{"formula": "Pmc21 AlGaN2(010) [wurtzite (10-10)] on Pnma LaYO3(110)", "xc": "r2SCAN+rVV10 with HSE06 band edges", "hole barrier from AlGaN2 into LaYO3 [eV]": 0.835, "electron barrier from LaYO3 into AlGaN2 [eV]": -1.13}
{"formula": "P-3m1 La2O3(0001) on I41/amd LuPO4(100)", "xc": "r2SCAN+rVV10 with HSE06 band edges", "hole barrier from La2O3 into LuPO4 [eV]": 1.41, "electron barrier from LuPO4 into La2O3 [eV]": -1.60}
{"formula": "CaGa4O7(100) with a monoclinic alumina(100) overlayer", "xc": "r2SCAN+rVV10 with HSE06 band edges", "hole barrier from Al2O3 into CaGa4O7 [eV]": -0.223, "electron barrier from CaGa4O7 into Al2O3 [eV]": 1.93}
{"formula": "silver gallium sulfide (103) with a silver aluminum sulfide (103) overlayer, fit 4", "xc": "r2SCAN+rVV10", "remark": "not checked against measurements", "hole barrier from AgAlS2 into AgGaS2 [eV]": -0.30, "electron barrier from AgGaS2 into AgAlS2 [eV]": 0.64}
{"formula": "SrMg2N2(0001) with an In4Sn3O12(01-1) overlayer", "xc": "r2SCAN+rVV10 with HSE06 band edges", "hole barrier from In4Sn3O12 into SrMg2N2 [eV]": -2.29, "electron barrier from SrMg2N2 into In4Sn3O12 [eV]": -2.46}
{"formula": "Sr3As4(110) with a Ba2ZrO4(001) overlayer", "xc": "r2SCAN+rVV10 with HSE06 band edges", "hole barrier from Ba2ZrO4 into Sr3As4 [eV]": -2.14, "electron barrier from Sr3As4 into Ba2ZrO4 [eV]": 1.34}
{"formula": "tetragonal hafnium oxide (100) with a magnesium silicide (110) overlayer", "xc": "r2SCAN+rVV10 with HSE06 band edges", "hole barrier from Mg2Si into HfO2 [eV]": 4.74, "electron barrier from HfO2 into Mg2Si [eV]": -1.03}
{"formula": "yttrium orthoferrite (001) with a cubic gallium nitride (110) overlayer", "xc": "r2SCAN+rVV10 with HSE06 band edges", "hole barrier from GaN into YFeO3 [eV]": 0.75, "electron barrier from YFeO3 into GaN [eV]": 0.13}
{"formula": "AlInP2(112) [zincblende (110)] with an InGaAs2(112) [zincblende (110)] overlayer", "xc": "HSE06", "remark": "not checked against measurements", "hole barrier from InGaAs2 into AlInP2 [eV]": 0.73, "electron barrier from AlInP2 into InGaAs2 [eV]": -0.87}
{"formula": "Pm-3m SrTiO3(110) on F-43m GaN(110)", "xc": "r2SCAN+rVV10 with HSE06 band edges", "hole barrier from SrTiO3 into GaN [eV]": -1.36, "electron barrier from GaN into SrTiO3 [eV]": -1.03, "experimental value": "the interface of GaN with SrTiO3: valence band offset 0.1 eV (GaN's edge is the higher, MBE film, XPS), conduction band offset 0.2 eV (GaN's edge is the higher, MBE film, XPS)"}
{"formula": "silver aluminate (11-20) with a niobium pentoxide (001) overlayer", "xc": "r2SCAN+rVV10 with HSE06 band edges", "hole barrier from Nb2O5 into AgAlO2 [eV]": -1.20, "electron barrier from AgAlO2 into Nb2O5 [eV]": 0.0283}
{"formula": "LaCuO2(01-12) with an antimony selenide (100) overlayer", "xc": "r2SCAN+rVV10 with HSE06 band edges", "hole barrier from Sb2Se3 into LaCuO2 [eV]": 0.17, "electron barrier from LaCuO2 into Sb2Se3 [eV]": -2.31}